Simulation summary

| Compound | Space group | Theory | Interband contribution to ε2 at 0.5 eV | Interband contribution to ε2 at 0.75 eV | Interband contribution to ε2 at 1 eV | Interband contribution to ε2 at 1.25 eV | Interband contribution to ε2 at 1.5 eV | Interband contribution to ε2 at 2 eV |
|---|---|---|---|---|---|---|---|---|
| NiCu2 | No. 62 | r²SCAN | 101 | 70 | 41 | 32 | 25 | 18 |